First-principles data

formula & space group & case & method & result \\
\hline
titanium disulfide & R-3m, #166 & positive charge carriers (holes) & HSE06 + spin-orbit coupling & Seebeck coefficient at 900 K (doping 1e+18 per cm³) 187 μV/K; Seebeck coefficient at 900 K (doping 1e+19 per cm³) 346 μV/K; Seebeck coefficient at 900 K (doping 1e+20 per cm³) 226 μV/K; Seebeck coefficient at 900 K (doping 1e+21 per cm³) 80 μV/K \\
La3NiZn3 & Imm2, #44 & - & DFT (r2SCAN) & interband ε2 (3 eV) 8.8; interband ε2 (5 eV) 6.1 \\